LaAlO$_3$ (lanthanum aluminate) (I4/mcm) was studied in DFT (LDA), where its cell volume equals 210.9 Å³ and its number of formula units Z equals 4.
Ta2Nb2CN3 (P-3m1) was studied in DFT-PBEsol, where its cell volume equals 86.53 Å³ and its number of formula units Z equals 1.
Pb2HfSnO6 (Pmm2) was studied in DFT-PBEsol, where its cell volume (Z = 1) equals 139.3 Å³ and its volume per atom equals 13.93 Å³.
AlSc$_3$N$_4$ (P2/m) was studied in DFT-r2SCAN, where its cell volume equals 171.9 Å³, its number of atoms in the cell equals 16 and its volume per atom equals 10.74 Å³.
Within DFT (LDA), Zn$_2$HgMgTe$_4$ (I-4) is found to have a cell volume (16 atoms) of 483.5 Å³.
Within DFT-r2SCAN, LuTeH (P-6m2) is found to have a cell volume (3 atoms) of 55.00 Å³.
Within DFT-HSE06, Heusler Rh2CuSn (Fm-3m) is found to have a cell volume of 231.8 Å³ and a number of formula units Z of 4.
Within MACE-MPA-0 (machine-learned potential), Mn$_2$SrO$_4$ (C2/c) is found to have a cell volume of 375.2 Å³, a number of formula units Z of 4 and a volume per atom of 13.40 Å³.
brownmillerite In$_2$Sr$_2$O$_5$ (Ima2) was studied in r²SCAN+rVV10, where its cell volume (Z = 4) equals 555.5 Å³.
Within r²SCAN+rVV10, TiNbN (P31m) is found to have a cell volume of 114.8 Å³ and a number of formula units Z of 3.
BeCaGe (P6$_3$/mmc) was studied in DFT-r2SCAN, where its cell volume (12 atoms) equals 233.2 Å³ and its volume per atom equals 19.43 Å³.
Ba$_2$BN$_2$I (R-3m) was studied in LAK, where its cell volume (hexagonal axes) equals 502.7 Å³ and its number of formula units Z equals 3.
CrF$_2$ (chromium(II) fluoride) (P2$_1$/c) was studied in r²SCAN+U+rVV10, where its cell volume equals 145.3 Å³ and its number of formula units Z equals 4.
Be$_8$AuGe$_7$As$_{16}$ (I-4) was studied in DFT-r2SCAN, where its cell volume (Z = 2) equals 1270 Å³.
Cs2Sb2STe3 (P1) was studied in DFT-PBEsol, where its cell volume (8 atoms) equals 333.2 Å³.
Na2BaTe (I4/mmm) was studied in r²SCAN+rVV10, where its cell volume (Z = 6) equals 996.7 Å³.
Within DFT-HSE06, SnCdSbP (Cc) is found to have a cell volume of 476.2 Å³ and a number of formula units Z of 4.
Within DFT-r2SCAN, Zn$_4$BeSe$_3$Te$_2$ (Imm2) is found to have a cell volume (20 atoms) of 476.9 Å³ and a volume per atom of 23.84 Å³.
Ac2Cu2O5 (Pbam) was studied in r²SCAN+U, where its cell volume equals 240.1 Å³ and its number of formula units Z equals 2.
Within DFT-PBEsol, InMn$_4$Ti (F-43m) is found to have a cell volume of 304.6 Å³ and a number of formula units Z of 4.
Within PET-OMAD-S (machine-learned potential), Lu$_2$YLa$_3$Se$_3$S$_3$ (Cm) is found to have a cell volume of 558.6 Å³ and a number of atoms in the cell of 24.
PdK$_3$As (Cmcm) was studied in r²SCAN+rVV10, where its cell volume (20 atoms) equals 663.2 Å³.
Within DFT-PBEsol, rocksalt lead telluride (Fm-3m) is found to have a cell volume (Z = 4) of 266.6 Å³.
Within SOGGA11, AlCo$_5$ (P-62m) is found to have a cell volume (Z = 1) of 70.23 Å³ and a volume per atom of 11.70 Å³.